RbYF4 (Cmcm) by r2SCAN meta-GGA -> avg. Bader charge (Rb) 0.92 e, avg. Bader charge (Y) 2.39 e, avg. Bader charge (F) -0.83 e
Sc2HBr3 (C2/m, No. 12) by r2SCAN+rVV10 -> electric field gradient (EFG) Vzz at hydrogen nuclei -0.02 ×10²¹ V/m²
Co3RuIr4 (P4/mmm, No. 123) by r2SCAN meta-GGA -> reflectance at a wavelength of 450 nm 74 %, reflectance at a wavelength of 550 nm 75 %, reflectance at a wavelength of 633 nm 76 %, reflectance at a wavelength of 650 nm 76 %
WCr4Pt (F-43m, No. 216) by r2SCAN meta-GGA -> Cr-projected spin moment magnitude from a calculation with spin-orbit coupling 0.67 μ_B
CaGa2Te4 (I422, No. 97) by r2SCAN meta-GGA -> formation enthalpy -0.80 eV atom⁻¹
Y2PtIn (P4/mmm, No. 123) by DFT (PBEsol) -> N(E) within ~0.2 eV of EF 0.618 states/eV per atom, GH 30.48 GPa, Young's modulus (Voigt–Reuss–Hill average) 81.51 GPa, single-crystal elastic constant C11 128.6 GPa, single-crystal elastic constant C12 63.51 GPa, single-crystal elastic constant C13 73.29 GPa
Pt2AuZn8 (Immm, No. 71) by r2SCAN meta-GGA -> calculated band gap 0.00 eV
ZnHg4Se4Te (I-4m2, No. 119) by DFT (PBEsol) (remark: without LO-TO splitting) -> top zone-centre optical mode 191 1/cm
Ag2Ga2Se3S (C2, No. 5), antisite gallium on the silver sublattice by r2SCAN with HSE06 band edges (remark: further charges may be stable) -> charge-state transition level (2+/+) referenced to the VBM 1.12 eV, charge-state transition level (2+/+) under the CBM 0.53 eV, charge-state transition level (+/0) referenced to the VBM 1.12 eV, charge-state transition level (+/0) under the CBM 0.52 eV
PtAg (Pmmn, No. 59) by r2SCAN meta-GGA -> unscreened free-electron (Drude) plasma energy 7.25 eV, minimum Drude plasma frequency over polarization directions 5.90 eV, −ε′/ε″ (633 nm) 0.70, solar absorptivity of the opaque material 30 %, daylight transmission at 10 nm thickness 32 %, hyperbolic spectral bandwidth Δ(ħω) 0.00 eV
Y2NBr3 (C2/m, No. 12) by HSE06 hybrid DFT -> calculated minimum vertical gap between the valence and conduction bands 3.23 eV, calculated band gap including spin-orbit coupling 2.83 eV
BeTe (F-43m), (110) surface, slab: large by the study of adsorption in HSE06+D4 (starting from r2SCAN+rVV10's structures) -> energy of adsorption of H2O from the D4-corrected HSE06 hybrid functional -1.29 eV
In3SbTe2 (Immm, No. 71), under an applied pressure of 1.5 GPa by r2SCAN meta-GGA -> longest In–X distance (X = first-shell neighbor) 3.108 angstrom, ΔV/V -2.780 %
Cu2ZnGeTeS3 (Cm, No. 8) by perturbation theory (r2SCAN) -> electronic relative permittivity εel provided to AMSET 9.6
Sc12Co6Te (Im-3, No. 204) by r2SCAN + SOC -> μ_orb of Co (spins ∥ a) 0.022 μ_B
MgHgS2 (P3m1, No. 156), antisite mercury on the magnesium sublattice by r2SCAN with HSE06 band edges -> charge-state transition level (4+/0) referenced to the VBM 0.03 eV, charge-state transition level (4+/0) under the CBM 1.70 eV
Cu2SiTe2Se (Cmc21) by r2SCAN meta-GGA -> shear modulus 28.6 GPa, E 74.2 GPa, Poisson's ratio ν 0.30, ρ 5.61 g/cc, incompressibility K 61.4 GPa, A^U 0.34
Zr4MoC5 (R-3m) by r2SCAN meta-GGA -> lightness in the CIE L*a*b* color space 70, a* value 2, CIELAB b* 1, C* (CIELAB color) 2
K3Cu2HgF9 (C2, No. 5) by r2SCAN+U -> Cu-projected spin moment magnitude from a calculation with spin-orbit coupling 0.79 μ_B
C26H24N2O4 (P-1) by HSE06 hybrid DFT -> calculated band gap 4.63 eV
FePt6Ga (P4/mmm) by r2SCAN meta-GGA -> net spin moment 0.00 μB per atom
Mg8AuZn2 (C2/m) by r2SCAN meta-GGA -> DOS at EF 0.29 per eV per atom
Ca3HfZr2N6 (C2/m) by HSE06 + SOC -> S_undoped(900 K) with DOS scattering -263 uV/K
Eu2VSbO7 (Ima2, No. 46) by HSE06 hybrid DFT -> calculated minimum vertical gap between the valence and conduction bands 0.21 eV
Mo2GaC (0001) grown on HfTe2 (0001) by r2SCAN+rVV10 -> W_sep 1.70 J/m^2, shortest nearest-neighbor distance across the interface 2.69 angstrom, Φ(Mo2GaC) − Φ(HfTe2) -0.0454 eV
Ti5Ru4Cu (P4/mmm, No. 123) by r2SCAN meta-GGA -> mean Ti Bader volume 9.5 Å^3, mean Ru Bader volume 19.9 Å^3, mean Cu Bader volume 17.0 Å^3
Ag(C6H4N2)2(NO3) (C2) by r2SCAN+rVV10 -> avg. Bader charge (Ag) 0.68 e, avg. Bader charge (C) 0.35 e, avg. Bader charge (O) -0.58 e, avg. Bader charge (N) -0.85 e, avg. Bader charge (H) 0.14 e
Na3As (P63cm, No. 185) by r2SCAN meta-GGA -> electric field gradient (EFG) Vzz at arsenic nuclei 2.09 ×10²¹ V/m², EFG asymmetry (As) 0.16, magnitude of e²qQ/h at the As site 15.7 MHz, highest As NQR frequency 7.90 MHz
bixbyite In2O3 (Ia-3), Mg on In's site next to Ti on In's site by PBE0 (remark: the host may rearrange around Mg_In–Ti_In(+2); the host may rearrange around Mg_In(+1)) -> binding energy ((Mg_In–Ti_In)^2+ from Mg_In^+ + Ti_In^+, isolated defects minus complex) -0.04 eV
AuCrF6 (R-3) by r2SCAN+U -> ratio of bulk to shear moduli (K/G) 1.70, compressional wave velocity 3.74 km s⁻¹, vt 2.15 km s⁻¹, mean sound velocity vm 2.39 km s⁻¹, Debye temperature 306 K, minimum lattice thermal conductivity 0.83 W m⁻¹ K⁻¹
SiTe2 (10-10) grown on BaB2Se6 (001) by r2SCAN+rVV10 (remark: this method failed a lab check: work of separation) -> W_sep 0.198 J/m^2
La4CoPt (C2/c, No. 15) by r2SCAN meta-GGA -> N(EF) including spin-orbit coupling 0.73 per eV per atom, cohesive energy Ec including the spin-orbit interaction 4.63 eV atom⁻¹